Calculated properties

compound	symmetry	system	method	remark	result
trigonal CaScOsO6	P-31c, trigonal	-	r²SCAN	-	net magnetization 0.099 T; P(E_F) 100 %
orthorhombic V2CoPd6	Fmmm, orthorhombic	-	r²SCAN	-	Co NQCC (absolute value) 28.8 MHz; max. NQR freq. (Co) 6.18 MHz
a-Ge15Sb34Se51 (at.%)	-	-	r2SCAN+rVV10	a learned potential made the glass	density d 5.11 g cm⁻³
orthorhombic SrGeSe2	Pmc2_1, orthorhombic	for T = 600 K	r2SCAN+rVV10	-	3rd-order/2nd-order force ratio in percent for thermal displacements with classical statistics 29; percent 4-phonon contribution to τ⁻¹ of heat-carrying phonons 13; coherence contribution to lattice thermal conductivity in percent 16
rhombohedral Mg4NiCu2	R-3m, rhombohedral	-	r²SCAN	-	B_0 66 GPa
monoclinic Na3YNp2Se6	C2/m, monoclinic	-	r2SCAN+rVV10	-	unsigned on-site spin magnetic moment (Np, w/ SOC) 3.58 Bohr magnetons; total spin moment (SOC included) 7.74 μB per formula unit
orthorhombic Ca2ScO3	Immm, orthorhombic	-	r²SCAN	-	unscreened intraband plasma energy 4.23 eV; lowest principal unscreened plasma frequency 3.80 eV; first (lowest) plasmon energy 2.34 eV; width of the transparent region above the plasmon frequency 3.11 eV; localized surface plasmon resonance quality factor −ε_1/ε_2 at 633 nm 1.1; absorptance averaged over the solar spectrum in the opaque limit 42 %
tetragonal SiTe2	I-42d, tetragonal	-	HSE06+SOC	-	intrinsic σ/τ along the a axis at 900 K 0.0010 ×10¹⁸ per Ω m s; undoped conductivity σ along lattice vector c divided by scattering time τ at 900 K 0.0013 ×10¹⁸ per Ω m s
hexagonal SmCuIn	P-62m, hexagonal	-	r²SCAN	-	NN Cu–In separation 2.75 angstrom; NN Sm–Cu separation 3.03 angstrom
Sn-terminated CaSnO3(010) covered by Rh(001)	-	-	r2SCAN+rVV10	this method failed a lab check: a work of adhesion's change between two substrates	ideal work of separation (W_sep) 2.25 J/m²; adhesion work (no more than twice the surface energy of the metal) 2.25 J/m²; Young's contact angle 106 °
trigonal LiGdCu2P2	P-3m1, trigonal	-	r²SCAN	-	electric field gradient asymmetry η at the copper nucleus 0.00; Cu NQCC (absolute value) 18.0 MHz; max. NQR freq. (Cu) 9.02 MHz; principal EFG component V_zz at the P site -0.04 ×10²¹ V/m²
cubic Er6Mn23	Fm-3m, cubic	-	r²SCAN	4f moments left out	volume dependence of the magnetic moment, ∂ln m/∂ln V 0.64; inverse volume compressibility 70.0 GPa
orthorhombic HfCoSi	Pnma, orthorhombic	(010) face, film thickness 7.6 Å	r²SCAN	-	γ_surf 2.69 J/m²
2H-MoS2	P63/mmc	electrons	r2SCAN+SOC	The undoped crystal's own electrons and holes change the coefficient by 10 μV/K or more up to 10¹⁸ per cm³ at 900 K, and the second set's often at heavier doping and lower temperature too. Those values hang on the gap, and on giving electrons and holes the same relaxation time. r2SCAN usually makes a gap too narrow. HSE06 gives these bands a gap of 1.46 eV	(S²σ/τ)_max at T = 300 K 37 ×10¹⁰ W/(m K² s); (S²σ/τ)_max at T = 600 K 79 ×10¹⁰ W/(m K² s); (S²σ/τ)_max at T = 900 K 110 ×10¹⁰ W/(m K² s)
triclinic AgSn4(PO4)6	P-1, triclinic	for T = 300 K	r²SCAN	-	isochoric heat capacity Cv 2.06 MJ/(m³ K)
Cu2Sb-type MnAlGe	P4/nmm	double counting: fixed, bands: r2scan, kelvin: 600	r2SCAN+DMFT at 600 K with a fixed double counting	-	change in resistivity ρ on lowering the assumed scattering rate from Γ to Γ/10 0.00 %; thermoelectric power factor S²σ of the paramagnetic phase at 600 K from DMFT 0.4 μW/(cm K²); electronic thermal conductivity κ_e in the paramagnetic state at 600 K from DMFT 4.8 W/m·K
tetragonal LaAu2GeSi	I4mm, tetragonal	-	r²SCAN	-	shear elastic modulus 46.8 GPa; Young's modulus E 122 GPa; Poisson's ratio σ 0.31; ρ_calc 10.4 g cm⁻³; inverse volume compressibility 106 GPa; A^U 0.45
monoclinic MgZr4O9	C2/m, monoclinic	-	r²SCAN	-	effective mass of holes in the c direction 5.7 m₀; b-axis hole effective mass 8.7 m₀
VMn2Zn	P4/mmm	-	r²SCAN	-	largest on-site spin moment (sphere-integrated) 3.58 Bohr magnetons
rhombohedral SrThN2	R-3m, rhombohedral	-	r²SCAN	-	static ε_r 58.0
monoclinic Li2CoO3	C2/m, monoclinic	-	r2SCAN+U shifted to the HSE06 gap	-	c-axis refractive index at 589 nm 2.41; n(589 nm) for E ⊥ bc 2.69; real part of the refractive index for E ∥ b at 589 nm 2.79
monoclinic BaAgNbS4	P2_1/m, monoclinic	-	r2SCAN+rVV10	-	energy offset between the first and second valence bands 0.00 eV
tetragonal Sr2Pt3AgGe4	P-4m2, tetragonal	-	r²SCAN	-	Pt 5d orbital occupancy per atom 9.0; occupied Pt 5d band center relative to the Fermi level -3.70 eV; Ag 4d orbital occupancy per atom 9.8; occupied Ag 4d band center relative to the Fermi level -5.45 eV; Ge 4s orbital occupancy per atom 1.6; occupied Ge 4s band center relative to the Fermi level -8.87 eV
trigonal Ce2AsI2	P-3m1, trigonal	-	r2SCAN+rVV10	-	formation energy from the elements -1.68 eV per atom